Compound  Symmetry  System  Theory  Result  experiment
half-Heusler InLiGe  -  -  PBEsol  lowest zone-centre optic mode frequency (negative when imaginary) 182.9 1/cm; α_V/3 (300 K) 16.91 ×10⁻⁶ K⁻¹; overall Grueneisen parameter (T = 300 K) 1.315; isobaric heat capacity C_p at T = 300 K 71.40 J/(mol K); third-law entropy at 298.15 K 100.50 J/(mol K)  -
HgZnS2  P-4m2, tetragonal  -  PBEsol  α_V/3 (300 K) 5.339 ×10⁻⁶ K⁻¹; overall Grueneisen parameter (T = 300 K) 0.641; isobaric heat capacity C_p at T = 300 K 92.36 J/(mol K); third-law entropy at 298.15 K 145.64 J/(mol K)  -
TeO3  R-3c, rhombohedral  element: Te  a learned potential, harmonic, at constant volume, on a structure that the potential relaxed and DFT didn't  MLIP harmonic C_V(298 K) 68.8 J/(mol K)  -
zinc-blende ZnS  F-43m  -  LDA  α_V/3 (300 K) 5.671 ×10⁻⁶ K⁻¹; overall Grueneisen parameter (T = 300 K) 0.748; isobaric heat capacity C_p at T = 300 K 44.76 J/(mol K); third-law entropy at 298.15 K 57.10 J/(mol K)  linear thermal expansion coefficient 6.7 10⁻⁶/K (sphalerite, 313 K), Grüneisen parameter -0.14 (zincblende, low-temperature limit, from thermal expansion), heat capacity 45.8 J/(mol K) (cubic, 300 K), standard entropy 57.7 J/(mol K) (cubic, 298 K)